DFT results

formula & space group & system & method & result \\
\hline
Sr$_2$Pd$_4$ZnAs$_3$ & P$\bar{4}$m2 & - & r²SCAN & real dielectric function ε$_1$(633 nm) -6.3; imaginary part of the dielectric function at 633 nm 12 \\
Zr$_3$O (11$\bar{2}$2) surface & P6$_2$22 & - & GGA-PBEsol & work function Φ 3.4 eV \\
NaTaN2 & Pna21 & - & r²SCAN & G 39 GPa; Young's modulus of elasticity 98 GPa \\
G-phase Sc$_6$Ni$_{16}$Si$_7$ & - & - & r²SCAN & EFG V$_{zz}$ (Sc) 2.73 ×10²¹ V/m²; asymmetry parameter of the electric field gradient at Sc 0.00; size of the Sc NMR quadrupolar coupling C$_Q$ 14.5 MHz; highest pure quadrupole resonance frequency of scandium 3.11 MHz \\
CsGaSiO$_4$ & P6$_3$ & - & r²SCAN & 5p-projected electron count per Cs site in the occupied bands 5.9; centre of gravity of the occupied Cs 5p states with respect to the top of the valence band -5.94 eV; 4s-projected electron count per Ga site in the occupied bands 0.4; centre of gravity of the occupied Ga 4s states with respect to the top of the valence band -6.66 eV; 4p-projected electron count per Ga site in the occupied bands 0.8; centre of gravity of the occupied Ga 4p states with respect to the top of the valence band -4.02 eV \\
SrLaMnSbO$_6$ & Pc & - & r2SCAN+U & closest Sb–O contact distance 1.99 Å; closest Mn–O contact distance 2.16 Å; closest La–O contact distance 2.42 Å; closest Sr–O contact distance 2.49 Å \\
Mn$_4$Co$_4$BiSb$_3$ & P$\bar{4}$3m & keeping the Mn$_4$Rh$_4$BiSb$_3$ lattice & GGA-PBEsol & min. optical phonon freq. at Γ (imag. as negative) 75.55 cm-1 \\
CuAsS & P$\bar{3}$m1 & - & GGA-PBEsol & min. optical phonon freq. at Γ (imag. as negative) 52.08 cm-1 \\
LaBS$_3$ & P2$_1$/m & - & r²SCAN & m$_e$* 0.94 mₑ \\
BaCuO$_2$(O$_2$) & P$\bar{1}$ & - & r2SCAN+U & G 17 GPa; Young's modulus of elasticity 46 GPa \\
gadolinium orthovanadate (GdVO$_4$) & I4$_1$/amd & +1.5% [110] uniaxial strain, lateral dimensions fixed & HSE06 & largest atomic spin magnetic moment 6.845 μ_B \\
BaZn$_2$GaAl & I$\bar{4}$m2 & - & r²SCAN & wavelength of the reflectance dip 540 nm; R at the reflectance dip 53 % \\